Simulation summary

At the HSE06 + spin-orbit coupling level, holes in orthorhombic silver metasilicate (P212121) shows a Seebeck coefficient at 900 K and a carrier concentration of 1e+18 cm⁻³ of 769 μV/K, a Seebeck coefficient at 900 K and a carrier concentration of 1e+19 cm⁻³ of 571 μV/K, a Seebeck coefficient at 900 K and a carrier concentration of 1e+20 cm⁻³ of 374 μV/K and a Seebeck coefficient at 900 K and a carrier concentration of 1e+21 cm⁻³ of 187 μV/K.
According to r2SCAN, monoclinic ordered In0.25Ga0.25Al0.5N (C2/m) (under 4 GPa pressure) has a wavenumber of the lowest-lying optical phonon at the Brillouin zone centre (negative if imaginary) of 151.6 cm-1.
According to r²SCAN+rVV10 with HSE06 band edges, the point defect Nb_Mo in 3R-molybdenum diselenide (growth conditions most conducive to defect formation) has an E_f(q = 0, EF = E_VBM) of 0.25 eV and an E_f(q = -1, EF = E_VBM) of 0.34 eV.
According to r2SCAN, tetragonal Sc2Ac2Ge2C (I4/mmm) has an Ac 6d PDOS at EF (states/eV/Ac atom) of 0.12, an Ac 5f PDOS at EF (states/eV/Ac atom) of 0.016, a Sc 3d PDOS at EF (states/eV/Sc atom) of 0.065, a Ge 4s PDOS at EF (states/eV/Ge atom) of 0.001, a Ge 4p PDOS at EF (states/eV/Ge atom) of 0.029 and a C 2p PDOS at EF (states/eV/C atom) of 0.029.
At the HSE06 + spin-orbit coupling level, the junction between In0.4375Al0.5625As0.75Sb0.25 and In0.375Al0.3125Ga0.3125As, pseudomorphic on AlP0.375Sb0.625(110) shows an electron barrier from In0.4375Al0.5625As0.75Sb0.25 into In0.375Al0.3125Ga0.3125As of -0.414 eV, a hole barrier from In0.4375Al0.5625As0.75Sb0.25 into In0.375Al0.3125Ga0.3125As of 0.190 eV, a computed energy gap of In0.4375Al0.5625As0.75Sb0.25 of 1.253 eV and a computed energy gap of In0.375Al0.3125Ga0.3125As of 1.030 eV.
According to r2SCAN, tetragonal Pt9ZrMg2 (P4/mmm) has a ρ × λ (worst axis) of 16.7 ×10⁻¹⁶ Ω m².
At the r2SCAN level, cubic PdFe4Zr (F-43m) shows a reflectivity for light of wavelength 450 nm of 54 %, a reflectivity for light of wavelength 550 nm of 63 %, a reflectivity for light of wavelength 633 nm of 62 % and a reflectivity for light of wavelength 650 nm of 62 %.
At the r2SCAN level, hexagonal InHf2P (P63/mmc) (ε_biax = +1.5% in the (0001) plane, all other strains zero) shows a computed VBM–CBM gap of 0.0 eV.